First-principles data

According to r2SCAN, Hf2Zr2C3 (space group C2/m) has a ΔHf of -0.95 eV per atom.